When Cu₃Ni (Pmmm, No. 47) is calculated with r2SCAN meta-GGA, the softest optical mode frequency at q = 0 (negative if unstable) is 128.4 cm⁻¹, the αV/3 (300 K) is 12.94 ppm/°C, the Grüneisen parameter at 300 K is 1.977, the heat capacity at constant pressure (300 K) is 96.60 J/(mol K) and the 298.15 K entropy is 120.64 J/(mol K).

When Al₃In₂P₅ (I4̄m2, No. 119) is calculated with PET-OMAD-S (machine-learned potential), the softest optical mode frequency at q = 0 (negative if unstable) is 54.62 cm⁻¹, the αV/3 (300 K) is 2.612 ppm/°C, the Grüneisen parameter at 300 K is 0.368, the heat capacity at constant pressure (300 K) is 215.7 J/(mol K) and the 298.15 K entropy is 269.6 J/(mol K).

When HgSiN2 (I-42d) is calculated with r2SCAN meta-GGA, the softest optical mode frequency at q = 0 (negative if unstable) is 80.05 cm⁻¹, the αV/3 (300 K) is 5.207 ppm/°C, the Grüneisen parameter at 300 K is 1.274, the heat capacity at constant pressure (300 K) is 68.48 J/(mol K) and the 298.15 K entropy is 79.48 J/(mol K).

When CCuNTe (R3m, No. 160) is calculated with DFT (PBEsol), the softest optical mode frequency at q = 0 (negative if unstable) is 114.3 cm⁻¹, the ε∞ (isotropic average) is 5.466, the α⊥c(300 K) is 13.91 ppm/°C, the Grüneisen parameter at 300 K is 0.548, the heat capacity at constant pressure (300 K) is 82.80 J/(mol K) and the 298.15 K entropy is 122.48 J/(mol K).

When N₃Sc₂Y (P3̄m1, No. 164) is calculated with PET-OMAD-S (machine-learned potential), the softest optical mode frequency at q = 0 (negative if unstable) is 151.9 cm⁻¹, the αV/3 (300 K) is 8.839 ppm/°C, the α⊥c(300 K) is 10.57 ppm/°C, the linear thermal expansion coefficient parallel to the c axis at 300 K is 5.383 ppm/°C, the Grüneisen parameter at 300 K is 1.860 and the heat capacity at constant pressure (300 K) is 118.92 J/(mol K).

When Cu₆In₂N (Fm3̄m, No. 225) is calculated with PET-OMAD-S (machine-learned potential), the softest optical mode frequency at q = 0 (negative if unstable) is 58.25 cm⁻¹, the αV/3 (300 K) is 24.14 ppm/°C, the Grüneisen parameter at 300 K is 2.927, the heat capacity at constant pressure (300 K) is 225.36 J/(mol K) and the 298.15 K entropy is 345.42 J/(mol K).

When AlCuNbRu (F4̄3m, No. 216) is calculated with r2SCAN meta-GGA, the softest optical mode frequency at q = 0 (negative if unstable) is 126.9 cm⁻¹, the αV/3 (300 K) is 8.970 ppm/°C, the Grüneisen parameter at 300 K is 1.988, the heat capacity at constant pressure (300 K) is 96.28 J/(mol K) and the 298.15 K entropy is 129.76 J/(mol K).

We ran PET-OMAD-S (machine-learned potential) on InLuN₂ (I4₁/amd, No. 141) and found that its softest optical mode frequency at q = 0 (negative if unstable) is 122.7 cm⁻¹, its αV/3 (300 K) is 18.81 ppm/°C, its α⊥c(300 K) is 18.97 ppm/°C, its linear thermal expansion coefficient parallel to the c axis at 300 K is 18.50 ppm/°C, its Grüneisen parameter at 300 K is 3.044 and its heat capacity at constant pressure (300 K) is 87.52 J/(mol K).